Calculated properties

PBEsol predicts that SrTe in P63/mmc (P = 6 GPa) has a lowest zone-center optical phonon frequency (negative if imaginary) of 97.98 cm-1.
LDA predicts that ZrPo in P63/mmc (+1.5% [1-100] uniaxial strain) has a lowest zone-center optical phonon frequency (negative if imaginary) of 96.12 cm-1.
PET-OMat-S (machine-learned potential) gives Sn2LiNaBr6 in R3 a lowest zone-center optical phonon frequency (negative if imaginary) of 38.20 cm-1.
SevenNet-0 (machine-learned potential) gives Mg2ZrPt4Ge in P4/mmm a lowest zone-center optical phonon frequency (negative if imaginary) of 31.07 cm-1.
PET-MAD-S 1.6 (machine-learned potential) predicts that TiGe in Immm has a lowest zone-center optical phonon frequency (negative if imaginary) of -103.1 cm-1.
PBEsol predicts that NbP2 in C2/m (+3.6% uniaxial strain along [010]) has a lowest zone-center optical phonon frequency (negative if imaginary) of 157.1 cm-1.
r²SCAN predicts that Pt9TiHf2 in P-3m1 (under biaxial strain of -2.25% in the (0001) plane) has a lowest zone-center optical phonon frequency (negative if imaginary) of 70.14 cm-1.
PBEsol predicts that B3AlP3As in Amm2 (at 1.5 GPa) has a lowest zone-center optical phonon frequency (negative if imaginary) of 45.88 cm-1.